Within r2SCAN + spin-orbit coupling, holes in BaV2O6 (P-31m) is found to have a thermopower S with 1e+18 carriers/cm³ at room temperature of 509 uV/K, a thermopower S with 1e+19 carriers/cm³ at room temperature of 313 uV/K, a thermopower S with 1e+20 carriers/cm³ at room temperature of 138 uV/K and a thermopower S with 1e+21 carriers/cm³ at room temperature of 74 uV/K.

Holes in cubic Ag4(SO4)Te (P213, no. 198) was studied in r2SCAN + spin-orbit coupling (remark: The undoped crystal's own electrons and holes change the coefficient by 10 μV/K or more up to 10¹⁸ per cm³ at 900 K, and the second set's often at heavier doping and lower temperature too. Those values hang on the gap, and on giving electrons and holes the same relaxation time. r2SCAN usually makes a gap too narrow. HSE06 gives these bands a gap of 1.73 eV; The holes are so heavy that they may hop rather than move in bands, which the calculation assumes), where its thermopower S with 1e+18 carriers/cm³ at room temperature equals 720 uV/K, its thermopower S with 1e+19 carriers/cm³ at room temperature equals 522 uV/K, its thermopower S with 1e+20 carriers/cm³ at room temperature equals 323 uV/K and its thermopower S with 1e+21 carriers/cm³ at room temperature equals 127 uV/K.

Holes in tetragonal ZrSnTe (P4/nmm, no. 129) was studied in r2SCAN + spin-orbit coupling (remark: The undoped crystal's own electrons and holes change the coefficient by 10 μV/K or more up to 10²⁰ per cm³ at 300 K, up to 10²¹ at 600 K and up to 10²¹ at 900 K, and the second set's often at heavier doping and lower temperature too. Those values hang on the overlap, and on giving electrons and holes the same relaxation time. r2SCAN can close a real gap. HSE06 gives these bands no gap), where its thermopower S with 1e+20 carriers/cm³ at room temperature equals 25 uV/K and its thermopower S with 1e+21 carriers/cm³ at room temperature equals 37 uV/K.

Electrons in Rb2TeSe4 (C2/m) was studied in HSE06 + spin-orbit coupling, where its thermopower S with 1e+18 carriers/cm³ at room temperature equals -533 uV/K, its thermopower S with 1e+19 carriers/cm³ at room temperature equals -336 uV/K, its thermopower S with 1e+20 carriers/cm³ at room temperature equals -151 uV/K and its thermopower S with 1e+21 carriers/cm³ at room temperature equals -52 uV/K.

Within r2SCAN + spin-orbit coupling, holes in tetragonal CsAuBr3 perovskite (I4/mmm, no. 139) (remark: The undoped crystal's own electrons and holes change the coefficient by 10 μV/K or more up to 10¹⁹ per cm³ at 600 K and up to 10¹⁹ at 900 K, and the second set's often at heavier doping and lower temperature too. Those values hang on the gap, and on giving electrons and holes the same relaxation time. r2SCAN usually makes a gap too narrow. HSE06 gives these bands a gap of 0.72 eV) is found to have a thermopower S with 1e+18 carriers/cm³ at room temperature of 449 uV/K, a thermopower S with 1e+19 carriers/cm³ at room temperature of 257 uV/K, a thermopower S with 1e+20 carriers/cm³ at room temperature of 101 uV/K and a thermopower S with 1e+21 carriers/cm³ at room temperature of 26 uV/K.

Within r2SCAN + spin-orbit coupling, electrons in hexagonal InMo3Se3 (P63/m, no. 176) (remark: The undoped crystal's own electrons and holes change the coefficient by 10 μV/K or more up to 10²⁰ per cm³ at 300 K, up to 10²⁰ at 600 K and up to 10²¹ at 900 K, and the second set's often at heavier doping and lower temperature too. Those values, of which some even have their sign reversed, hang on the overlap, and on giving electrons and holes the same relaxation time. r2SCAN can close a real gap. HSE06 gives these bands no gap) is found to have a thermopower S with 1e+19 carriers/cm³ at room temperature of 8 uV/K and a thermopower S with 1e+21 carriers/cm³ at room temperature of -22 uV/K.

Holes in sulvanite-type Cu3VTe4 was studied in r2SCAN + spin-orbit coupling (remark: The undoped crystal's own electrons and holes change the coefficient by 10 μV/K or more up to 10¹⁸ per cm³ at 600 K and up to 10¹⁹ at 900 K, and the second set's often at heavier doping and lower temperature too. Those values hang on the gap, and on giving electrons and holes the same relaxation time. r2SCAN usually makes a gap too narrow. HSE06 gives these bands a gap of 1.00 eV), where its thermopower S with 1e+18 carriers/cm³ at room temperature equals 458 uV/K, its thermopower S with 1e+19 carriers/cm³ at room temperature equals 265 uV/K, its thermopower S with 1e+20 carriers/cm³ at room temperature equals 107 uV/K and its thermopower S with 1e+21 carriers/cm³ at room temperature equals 44 uV/K.

Electrons in monoclinic KB21H18 (C2, no. 5) was studied in r2SCAN + spin-orbit coupling, where its thermopower S with 1e+18 carriers/cm³ at room temperature equals -687 uV/K, its thermopower S with 1e+19 carriers/cm³ at room temperature equals -488 uV/K and its thermopower S with 1e+20 carriers/cm³ at room temperature equals -289 uV/K.

Within HSE06 + spin-orbit coupling, holes in Sr2GeS4 (P21/m) is found to have a thermopower S with 1e+18 carriers/cm³ at room temperature of 541 uV/K, a thermopower S with 1e+19 carriers/cm³ at room temperature of 345 uV/K, a thermopower S with 1e+20 carriers/cm³ at room temperature of 168 uV/K and a thermopower S with 1e+21 carriers/cm³ at room temperature of 36 uV/K.

Within r2SCAN + spin-orbit coupling, electrons in triclinic Bi4MgO8 (P-1, no. 2) (remark: The undoped crystal's own electrons and holes change the coefficient by 10 μV/K or more up to 10¹⁸ per cm³ at 900 K, and the second set's often at heavier doping and lower temperature too. Those values hang on the gap, and on giving electrons and holes the same relaxation time. r2SCAN usually makes a gap too narrow. HSE06 gives these bands a gap of 1.68 eV) is found to have a thermopower S with 1e+18 carriers/cm³ at room temperature of -544 uV/K, a thermopower S with 1e+19 carriers/cm³ at room temperature of -347 uV/K, a thermopower S with 1e+20 carriers/cm³ at room temperature of -160 uV/K and a thermopower S with 1e+21 carriers/cm³ at room temperature of -41 uV/K.

Within HSE06 + spin-orbit coupling, electrons in trigonal Na2PdC2 (P-3m1, no. 164) is found to have a thermopower S with 1e+18 carriers/cm³ at room temperature of -432 uV/K, a thermopower S with 1e+19 carriers/cm³ at room temperature of -239 uV/K, a thermopower S with 1e+20 carriers/cm³ at room temperature of -84 uV/K and a thermopower S with 1e+21 carriers/cm³ at room temperature of -21 uV/K.

Within HSE06, holes in half-Heusler TmAuSn is found to have a thermopower S with 1e+18 carriers/cm³ at room temperature of 218 uV/K, a thermopower S with 1e+19 carriers/cm³ at room temperature of 286 uV/K, a thermopower S with 1e+20 carriers/cm³ at room temperature of 116 uV/K and a thermopower S with 1e+21 carriers/cm³ at room temperature of 27 uV/K.

Holes in Mo3Te2Se2S2 (P3m1) was studied in r2SCAN + spin-orbit coupling (remark: The undoped crystal's own electrons and holes change the coefficient by 10 μV/K or more up to 10²⁰ per cm³ at 300 K, up to 10²¹ at 600 K and up to 10²¹ at 900 K, and the second set's often at heavier doping and lower temperature too. Those values hang on the overlap, and on giving electrons and holes the same relaxation time. r2SCAN can close a real gap. HSE06 gives these bands no gap), where its thermopower S with 1e+18 carriers/cm³ at room temperature equals 24 uV/K, its thermopower S with 1e+19 carriers/cm³ at room temperature equals 27 uV/K, its thermopower S with 1e+20 carriers/cm³ at room temperature equals 48 uV/K and its thermopower S with 1e+21 carriers/cm³ at room temperature equals 28 uV/K.

Holes in rhombohedral MgS (R3m, no. 160) was studied in HSE06 + spin-orbit coupling, where its thermopower S with 1e+18 carriers/cm³ at room temperature equals 613 uV/K, its thermopower S with 1e+19 carriers/cm³ at room temperature equals 417 uV/K, its thermopower S with 1e+20 carriers/cm³ at room temperature equals 235 uV/K and its thermopower S with 1e+21 carriers/cm³ at room temperature equals 104 uV/K.

Electrons in orthorhombic Zn2PdO4 (Imma, no. 74) was studied in HSE06 + spin-orbit coupling, where its thermopower S with 1e+18 carriers/cm³ at room temperature equals -405 uV/K, its thermopower S with 1e+19 carriers/cm³ at room temperature equals -218 uV/K, its thermopower S with 1e+20 carriers/cm³ at room temperature equals -115 uV/K and its thermopower S with 1e+21 carriers/cm³ at room temperature equals -62 uV/K.

Within HSE06 + spin-orbit coupling, electrons in monoclinic Ag5AuF6 (C2/m, no. 12) is found to have a thermopower S with 1e+18 carriers/cm³ at room temperature of -517 uV/K, a thermopower S with 1e+19 carriers/cm³ at room temperature of -320 uV/K, a thermopower S with 1e+20 carriers/cm³ at room temperature of -140 uV/K and a thermopower S with 1e+21 carriers/cm³ at room temperature of -32 uV/K.